Computed values

Crystal  Functional  Result
P6₃/mmc Ti₂AlN(0001)/P2/c GdTaO₄(010) stack  r²SCAN+rVV10  shortest interatomic distance across the interface 2.09 Å; interface dipole 1.11 eV
I4/mcm Ta5Si3(211) on Fd-3m C(100), fit 2  r²SCAN+rVV10  shortest interatomic distance across the interface 1.82 Å
Fm3̄m Au(111)/Fm3̄m Li₂Se(111) stack  r²SCAN+rVV10  shortest interatomic distance across the interface 2.63 Å; interface dipole 1.61 eV
P2₁/c Co₂Al₉(101)/P2₁/c NdCuS₂(001) stack  r²SCAN+rVV10  shortest interatomic distance across the interface 2.21 Å
Fd3̄m LaNi₂(111)/P6₃/mmc MoTe₂(0001) stack  r²SCAN+rVV10  shortest interatomic distance across the interface 3.24 Å; interface dipole -1.75 eV
P4/mbm Mo₃B₂(110)/Pnma BaCu₂Se₂(001) stack  r²SCAN+rVV10  shortest interatomic distance across the interface 2.50 Å; interface dipole 0.23 eV
Fd3̄m C(100)/Pbam PbZrO₃(001) stack  r²SCAN+rVV10  shortest interatomic distance across the interface 1.44 Å
P6₃/mmc V₂AlC(0001)/Fd3̄m Mg₂GeO₄(111) stack  r²SCAN+rVV10  shortest interatomic distance across the interface 1.94 Å; interface dipole -1.30 eV
P4/nmm ZrSiS(001)/P1̄ In₄Sn₃O₁₂(001) stack  r²SCAN+rVV10  shortest interatomic distance across the interface 2.12 Å; interface dipole -0.55 eV
Cmcm ZrSi₂(001)/P3̄m1 HfSe₂(0001) stack  r²SCAN+rVV10  shortest interatomic distance across the interface 2.90 Å; interface dipole -0.594 eV
P4₁2₁2 SiO₂(100)/Fm3̄m GeTe(110) stack  r²SCAN+rVV10  shortest interatomic distance across the interface 1.83 Å
I4₁md NbP(001)/P6₂22 TaGe₂(101̄0) stack  r²SCAN+rVV10  shortest interatomic distance across the interface 2.54 Å
Pm3̄m PdCu₃(111)/P3̄m1 ZrSe₂(0001) stack  r²SCAN+rVV10  shortest interatomic distance across the interface 2.44 Å; interface dipole -0.27 eV
P63/mmc Ti3AlC2(0001) on Pnma LaYO3(110)  r²SCAN+rVV10  shortest interatomic distance across the interface 2.07 Å; interface dipole 4.16 eV
I4₁md TaAs(101)/P3̄m1 Li₂CeN₂(101̄1) stack  r²SCAN+rVV10  shortest interatomic distance across the interface 2.01 Å; interface dipole 2.54 eV
P6̄m2 LiPd(101̄0)/P3̄m1 La₂O₃(011̄1) stack  r²SCAN+rVV10  shortest interatomic distance across the interface 1.86 Å; interface dipole 1.38 eV